AlH3 (R-3c, no. 167)
functional: r²SCAN
conventional cell volume (hexagonal axes, 24 atoms): 200.2 Å³

BiTe (P63/mmc, no. 194)
functional: GGA-PBEsol
conventional cell volume: 125.8 Å³
number of atoms in the cell: 4